{"compound": "Li8N2Se", "space_group": "I41md", "system": "v_Se", "method": "r²SCAN with HSE06 band edges", "remark": "further charges may be stable", "full width at half maximum of the emission band at room temperature for hole capture at charge 0 [eV]": 0.44}
{"compound": "Pd5P2", "space_group": "C2/c", "method": "r2SCAN", "avg. Bader vol. (Pd) [Å^3]": 15.9, "avg. Bader vol. (P) [Å^3]": 12.4}
{"compound": "GdCoSi3", "space_group": "Fmm2", "method": "HSE06", "magnetic moment per atom [μ_B/atom]": 1.39}
{"compound": "AlBa8", "space_group": "I4/mmm", "method": "r2SCAN", "bare plasma frequency ωpl [eV]": 1.48, "Fermi-surface rms average of vF [×10⁵ m/s]": 2.27, "lowest plasma frequency ωp [eV]": 1.41, "highest plasma frequency ωp in any direction [eV]": 1.62}
{"compound": "BaRuZn2In", "space_group": "P4/mmm", "method": "r2SCAN", "avg. Bader vol. (Ba) [Å^3]": 28.3, "avg. Bader vol. (Ru) [Å^3]": 23.6, "avg. Bader vol. (Zn) [Å^3]": 22.3, "avg. Bader vol. (In) [Å^3]": 27.7}
{"compound": "NaCl-type sodium bromide", "system": "uniaxial strain ε = -1% along [110]", "method": "LDA", "electron effective mass m* [m0]": 0.29}
{"compound": "Mo2Mn3Si", "space_group": "P63/mmc", "system": "(21-30) surface", "method": "r2SCAN", "work function Φ [eV]": 3.97}
{"compound": "NpGa2TlBr6", "space_group": "P21/c", "method": "r²SCAN+U", "magnetic moment per atom [μ_B/atom]": 0.40}
{"compound": "AuMoHf2", "space_group": "P4/mmm", "method": "r2SCAN", "enthalpy of formation [eV atom⁻¹]": -0.39}
{"compound": "HgIn2S4 (mercury indium sulfide)", "space_group": "I-4", "measured": "HgIn2S4 (spinel, Fd-3m): band gap 2.0 eV", "method": "PBEsol+D3", "theoretical bandgap [eV]": 1.10}
{"compound": "Na3PoS2", "space_group": "Ibam", "method": "HSE06", "theoretical bandgap [eV]": 0.00}
{"compound": "AlRuZrSc", "space_group": "P4mm", "method": "r2SCAN", "mean Bader effective charge QB of Sc [e]": 1.46, "mean Bader effective charge QB of Zr [e]": 1.26, "mean Bader effective charge QB of Ru [e]": -1.78, "mean Bader effective charge QB of Al [e]": -0.94}
{"compound": "Sn6IrSr2", "space_group": "Amm2", "method": "r2SCAN", "ρ × λ (worst axis) [×10⁻¹⁶ Ω m²]": 99.5}
{"compound": "PtCuO2", "space_group": "Pmna", "method": "r2SCAN", "bulk modulus divided by modulus of rigidity": 3.75, "P-wave velocity VP [km s⁻¹]": 4.92, "speed of sound (transverse waves) [km s⁻¹]": 2.18, "vm [km s⁻¹]": 2.46, "TD [K]": 322, "lower limit of lattice thermal conductivity [W/(m·K)]": 1.0}
{"compound": "B11 TiAg", "space_group": "P4/nmm", "method": "r2SCAN", "interstitial electron count per f.u.": 0.02}
{"compound": "Ir2BaB2", "space_group": "Fddd", "method": "r2SCAN", "DOS at the Fermi level (SOC included) [per eV per atom]": 0.23}